Calculated properties

## IrNi₂GeSi₂ (Pm)
vdW-DF-cx results
volume of the conventional unit cell (12 atoms): 154.5 Å³

## TiP-type HfAs (P63/mmc)
r2SCAN meta-GGA results
volume of the conventional unit cell: 158.1 Å³
number of formula units Z: 4
volume per atom: 19.76 Å³

## KTaO₃ (Pm3̄m)
r2SCAN+rVV10 results
volume of the conventional unit cell: 63.10 Å³
number of atoms in the cell: 5

## Be₃Zn₂Te₅ (R3m)
GGA-PBEsol results
volume of the conventional unit cell (hexagonal axes): 731.1 Å³
number of formula units Z: 3

## La₁₂Ni₆Pb (Im3̄)
r2SCAN+rVV10 results
volume of the conventional unit cell: 1055 Å³
number of formula units Z: 2

## SrPb3Ti4O12 (Amm2)
GGA-PBEsol results
volume of the conventional unit cell (Z = 2): 494.3 Å³

## ScGaAl₂O₆ (P3̄m1)
GGA-PBEsol results
volume of the conventional unit cell (Z = 1): 99.75 Å³

## Ba₂Au₃Pb (Pmm2)
BLYP results
volume of the conventional unit cell (Z = 1): 194.1 Å³

## YInSe3 (P21/m)
MACE-MPA-0 (machine-learned potential) results
volume of the conventional unit cell: 321.0 Å³
number of formula units Z: 2

## Ta₄CTe₈ (Pbam)
r2SCAN+rVV10 results
volume of the conventional unit cell (Z = 2): 672.6 Å³

## CaZnNI (Cmcm)
r2SCAN meta-GGA results
volume of the conventional unit cell (Z = 4): 385.0 Å³
volume per atom: 24.06 Å³

## Mo2O5 (I-4)
r2SCAN+U results
volume of the conventional unit cell: 945.7 Å³
number of formula units Z: 10

## Ir₃CuAl₄ (P2/m)
GGA-PBEsol results
volume of the conventional unit cell (Z = 1): 108.4 Å³

## Sr₂MnTcO₆ (I4/m)
r2SCAN meta-GGA results
volume of the conventional unit cell: 232.6 Å³
number of atoms in the cell: 20

## BaLaCuRuO₆ (I4̄)
r2SCAN+U results
volume of the conventional unit cell (20 atoms): 254.0 Å³

## Ba2OsH6 (Fm-3m)
r2SCAN meta-GGA results
volume of the conventional unit cell (36 atoms): 522.7 Å³

## TlLiHgTe2 (I-4m2)
AM05 results
volume of the conventional unit cell: 291.9 Å³
number of atoms in the cell: 10

## Cs₂SiS₃ (C2/m)
HSE06 hybrid DFT results
volume of the conventional unit cell (24 atoms): 824.9 Å³
volume per atom: 34.37 Å³

## CuGeAsTe (R3m)
r2SCAN+rVV10 results
volume of the conventional unit cell (hexagonal axes, 12 atoms): 290.5 Å³

## Li₃PrSb₂ (P3̄m1)
r2SCAN meta-GGA results
volume of the conventional unit cell: 136.6 Å³
number of formula units Z: 1

## Ca₂S₅O (C2)
r2SCAN meta-GGA results
volume of the conventional unit cell: 345.6 Å³
number of formula units Z: 2

## Ni3Al (I4/mmm)
OFR2 results
volume of the conventional unit cell: 87.50 Å³
number of atoms in the cell: 8

## Nb₃Si₅As (C2)
r2SCAN+rVV10 results
volume of the conventional unit cell (Z = 2): 265.3 Å³
volume per atom: 14.74 Å³

## HfMoB4 (Immm)
r2SCAN meta-GGA results
volume of the conventional unit cell: 111.1 Å³
number of formula units Z: 2
volume per atom: 9.262 Å³